{"formula": "orthorhombic RbSr4(BO3)3", "sg": "Ama2, No. 40", "case": "at 600 K", "xc": "r²SCAN", "lattice contribution to the thermal conductivity parallel to a [W/m·K]": 0.87, "phonon thermal conductivity along b [W/m·K]": 0.84, "κ_lat (c axis) [W/m·K]": 1.1}
{"formula": "monoclinic PtNiZn3(001) slab", "sg": "C2/c, No. 15", "case": "6.4 Å film", "xc": "r²SCAN", "DOS near EF (about ±0.2 eV) [states/eV per atom]": 0.458}